crystal & symmetry & method & result \\
\hline
BiI$_{2}$Cl & Immm & r²SCAN+D4 & unit-cell volume 318.7 Å³; number of formula units Z 2; volume per atom 39.84 Å³ \\
GaSnSb & P$\bar{3}$m1 & MACE-MPA-0 (machine-learned potential) & volume of the conventional unit cell (6 atoms) 193.3 Å³; volume per atom 32.22 Å³ \\
TiRh$_{2}$In & Fm$\bar{3}$m & PET-OMAD-S (machine-learned potential) & cell volume V 244.0 Å³; number of atoms in the cell 16; volume per atom 15.25 Å³ \\
Pt3Au & Pm-3m & MACE-MPA-0 (machine-learned potential) & unit cell volume 64.48 Å³; number of formula units Z 1 \\
HoMn$_{2}$Si$_{2}$ & I4/mmm & DFT-r2SCAN & unit cell volume (Z = 2) 156.0 Å³ \\
Rh$_{3}$Pt$_{3}$Au$_{2}$Zn$_{4}$ & I4/mmm & r²SCAN+SOC & conventional cell volume 346.6 Å³; number of atoms in the cell 24 \\
C$_{6}$H$_{4}$Cl$_{8}$N$_{2}$P$_{4}$ & P2$_{1}$/c & r²SCAN+rVV10 & volume of the conventional unit cell (Z = 2) 877.4 Å³ \\
zinc-blende AlP & F-43m & SCAN & conventional cell volume 163.7 Å³; number of atoms in the cell 8 \\
TiS & P6$_{3}$/mmc & rSCAN & conventional cell volume (4 atoms) 59.10 Å³ \\
orthorhombic NdGaO$_{3}$ & - & DFT-HSE06 & conventional cell volume (20 atoms) 231.0 Å³ \\
SrEu(CN$_{2}$)I$_{2}$ & Cm & DFT-r2SCAN & volume of the conventional unit cell 407.0 Å³; number of formula units Z 2 \\
VP2O7 & P-1 & DFT-PBE & cell volume V (Z = 2) 264.8 Å³ \\